Within HSE, AgSbF6 (R-3) (at 12 GPa) is found to have a calculated lowest direct bandgap of 3.818 eV.